Crystal & Space group & Case & Theory & Calculated minimum direct energy gap [eV] \\
\hline
Cu$_{2}$CdSiS$_{2}$Se$_{2}$ & Fmm2, No. 42 & P = 1 GPa & mBEEF & 1.278 \\
K$_{2}$BaMo$_{2}$O$_{8}$ & R$\bar{3}$m, No. 166 & +2% axial strain along [1$\bar{1}$00] at fixed cross-section & HSE & 6.124 \\
Sn$_{3}$O$_{4}$ & P2$_{1}$/c, No. 14 & +2% axial strain along [001] at fixed cross-section & HSE & 2.700 \\
PbCdF4 & P4/mmm & at 10 GPa & mBEEF & 4.463 \\